Simulation summary

At the r2SCAN+rVV10 level, PtAg2NaBr8 (space group No. 10) shows an imaginary part of the dielectric constant due to interband transitions at 3 eV of 2.7 and an imaginary part of the dielectric constant due to interband transitions at 5 eV of 2.9.
At the DFT (r2SCAN) level, Ga7MgCa2 (space group No. 115) shows an imaginary part of the dielectric constant due to interband transitions at 3 eV of 21 and an imaginary part of the dielectric constant due to interband transitions at 5 eV of 5.5.
At the DFT (r2SCAN) level, Zn5Ni2La (space group No. 71) shows an imaginary part of the dielectric constant due to interband transitions at 0.5 eV of 100, an imaginary part of the dielectric constant due to interband transitions at 0.75 eV of 69, an imaginary part of the dielectric constant due to interband transitions at 1 eV of 57, an imaginary part of the dielectric constant due to interband transitions at 1.25 eV of 33, an imaginary part of the dielectric constant due to interband transitions at 1.5 eV of 23 and an imaginary part of the dielectric constant due to interband transitions at 2 eV of 13.
According to DFT (r2SCAN), Au6In (space group R-3) has an imaginary part of the dielectric constant due to interband transitions at 0.5 eV of 49, an imaginary part of the dielectric constant due to interband transitions at 0.75 eV of 22, an imaginary part of the dielectric constant due to interband transitions at 1 eV of 16, an imaginary part of the dielectric constant due to interband transitions at 1.25 eV of 9.4, an imaginary part of the dielectric constant due to interband transitions at 1.5 eV of 5.9 and an imaginary part of the dielectric constant due to interband transitions at 2 eV of 4.9.
At the DFT (r2SCAN) level, In4Mg2Ca3 (space group No. 12) shows an imaginary part of the dielectric constant due to interband transitions at 3 eV of 12 and an imaginary part of the dielectric constant due to interband transitions at 5 eV of 3.6.
At the DFT (r2SCAN) level, CaIrZnGe2 (space group I-4m2) shows an imaginary part of the dielectric constant due to interband transitions at 3 eV of 11 and an imaginary part of the dielectric constant due to interband transitions at 5 eV of 8.6.
According to DFT (r2SCAN), Ba2Mg2GeSi (space group P4mm) has an imaginary part of the dielectric constant due to interband transitions at 3 eV of 17 and an imaginary part of the dielectric constant due to interband transitions at 5 eV of 5.1.
According to DFT (r2SCAN), IrNiCa2N2 (space group No. 136) has an imaginary part of the dielectric constant due to interband transitions at 3 eV of 7.2 and an imaginary part of the dielectric constant due to interband transitions at 5 eV of 4.3.
At the r2SCAN+rVV10 level, La3Sb (space group No. 221) shows an imaginary part of the dielectric constant due to interband transitions at 0.5 eV of 83, an imaginary part of the dielectric constant due to interband transitions at 0.75 eV of 63, an imaginary part of the dielectric constant due to interband transitions at 1 eV of 51, an imaginary part of the dielectric constant due to interband transitions at 1.25 eV of 31, an imaginary part of the dielectric constant due to interband transitions at 1.5 eV of 18 and an imaginary part of the dielectric constant due to interband transitions at 2 eV of 14.
At the DFT (r2SCAN) level, Y6Cu2Ag (space group Immm) shows an imaginary part of the dielectric constant due to interband transitions at 3 eV of 7.0 and an imaginary part of the dielectric constant due to interband transitions at 5 eV of 4.6.
At the DFT (r2SCAN) level, Y2IrPd3Ge4 (space group P4mm) shows an imaginary part of the dielectric constant due to interband transitions at 0.5 eV of 76, an imaginary part of the dielectric constant due to interband transitions at 0.75 eV of 52, an imaginary part of the dielectric constant due to interband transitions at 1 eV of 31, an imaginary part of the dielectric constant due to interband transitions at 1.25 eV of 24, an imaginary part of the dielectric constant due to interband transitions at 1.5 eV of 18 and an imaginary part of the dielectric constant due to interband transitions at 2 eV of 9.8.
At the DFT (r2SCAN) level, CuIr3Y4 (space group No. 123) shows an imaginary part of the dielectric constant due to interband transitions at 0.5 eV of 81, an imaginary part of the dielectric constant due to interband transitions at 0.75 eV of 54, an imaginary part of the dielectric constant due to interband transitions at 1 eV of 34, an imaginary part of the dielectric constant due to interband transitions at 1.25 eV of 22, an imaginary part of the dielectric constant due to interband transitions at 1.5 eV of 15 and an imaginary part of the dielectric constant due to interband transitions at 2 eV of 9.2.
According to DFT (r2SCAN), ZnTi2HfN (space group No. 123) has an imaginary part of the dielectric constant due to interband transitions at 0.5 eV of 30, an imaginary part of the dielectric constant due to interband transitions at 0.75 eV of 22, an imaginary part of the dielectric constant due to interband transitions at 1 eV of 21, an imaginary part of the dielectric constant due to interband transitions at 1.25 eV of 21, an imaginary part of the dielectric constant due to interband transitions at 1.5 eV of 22 and an imaginary part of the dielectric constant due to interband transitions at 2 eV of 21.
According to r2SCAN+rVV10, La2SrGeN (space group No. 123) has an imaginary part of the dielectric constant due to interband transitions at 0.5 eV of 19, an imaginary part of the dielectric constant due to interband transitions at 0.75 eV of 16, an imaginary part of the dielectric constant due to interband transitions at 1 eV of 9.8, an imaginary part of the dielectric constant due to interband transitions at 1.25 eV of 6.3, an imaginary part of the dielectric constant due to interband transitions at 1.5 eV of 8.8 and an imaginary part of the dielectric constant due to interband transitions at 2 eV of 12.
According to DFT (r2SCAN), TiHf3C2Se2 (space group No. 156) has an imaginary part of the dielectric constant due to interband transitions at 0.5 eV of 42, an imaginary part of the dielectric constant due to interband transitions at 0.75 eV of 36, an imaginary part of the dielectric constant due to interband transitions at 1 eV of 34, an imaginary part of the dielectric constant due to interband transitions at 1.25 eV of 27, an imaginary part of the dielectric constant due to interband transitions at 1.5 eV of 23 and an imaginary part of the dielectric constant due to interband transitions at 2 eV of 11.
According to DFT (r2SCAN), ZnNiZrSc (space group No. 216) has an imaginary part of the dielectric constant due to interband transitions at 0.5 eV of 87, an imaginary part of the dielectric constant due to interband transitions at 0.75 eV of 35, an imaginary part of the dielectric constant due to interband transitions at 1 eV of 26, an imaginary part of the dielectric constant due to interband transitions at 1.25 eV of 20, an imaginary part of the dielectric constant due to interband transitions at 1.5 eV of 15 and an imaginary part of the dielectric constant due to interband transitions at 2 eV of 10.